Simulation summary

## BiCo(PO<sub>4</sub>)<sub>2</sub> in No. 164
HSE06 results
theoretical E<sub>gap</sub>: 2.2 eV

## La<sub>11</sub>Ru<sub>12</sub>C<sub>18</sub> in No. 217
r2SCAN results
C11: 228 GPa
C12: 106 GPa
C44: 64.0 GPa

## LiBaPuTe<sub>3</sub> in No. 63
r²SCAN+rVV10 results
d<sub>NN</sub>(Li–Te): 2.75 Å
d<sub>NN</sub>(Pu–Te): 3.11 Å
d<sub>NN</sub>(Ba–Te): 3.47 Å

## LaSc<sub>2</sub>NO<sub>2</sub> in No. 164
r2SCAN results
cell volume per atom: 13 Å3/atom

## wurtzite AlN in P63mc, Hf on Al's site
DD-RSH-CAM results
remark: further charges may be stable
PL FWHM (300 K, hole capture, initial charge 0): 0.68 eV

## Cd<sub>5</sub>STe<sub>4</sub>(100) surface in No. 44, 9.0 Å film
r2SCAN results
theoretical E<sub>gap</sub>: 1.9 eV

## TiH<sub>2</sub>Te<sub>2</sub> in No. 12
r²SCAN+rVV10 results
Te 5p PDOS per atom integrated over occupied states: 4.4
centroid of the occupied Te 5p PDOS (E<sub>F</sub> = 0): -2.71 eV

## CoNi<sub>2</sub>Cu<sub>2</sub> in No. 164
r2SCAN results
Ni NQCC (absolute value): 0.796 MHz
maximum nickel nuclear quadrupole resonance (NQR) frequency: 0.398 MHz
Cu-site V<sub>zz</sub>: -0.19 ×10²¹ V/m²
quadrupole asymmetry parameter for copper: 0.00
Cu NQCC (absolute value): 1.03 MHz
maximum copper nuclear quadrupole resonance (NQR) frequency: 0.514 MHz

## Ca<sub>3</sub>In<sub>2</sub>Ga in No. 164
r2SCAN results
In-site V<sub>zz</sub>: -0.58 ×10²¹ V/m²
quadrupole asymmetry parameter for indium: 0.00
In NQCC (absolute value): 10.8 MHz
maximum indium nuclear quadrupole resonance (NQR) frequency: 1.80 MHz
Ga-site V<sub>zz</sub>: 0.75 ×10²¹ V/m²
quadrupole asymmetry parameter for gallium: 0.00

## CaInIrO<sub>6</sub> in No. 163, v<sub>In</sub><sup>×</sup>, In-rich
r2SCAN results
unrelaxed formation energy E<sub>f</sub>: 7.79 eV
total moment difference (final − initial): -2.9 μ_B

## Ge<sub>0.33</sub>As<sub>0.26</sub>Te<sub>0.41</sub> glass
r2SCAN results
remark: a learned potential made the glass
static relative permittivity: 24.7

## TaNbTiN<sub>3</sub> in No. 38
HSEsol results
average DOS within approximately ±0.2 eV of the Fermi level: 0.359 states/eV per atom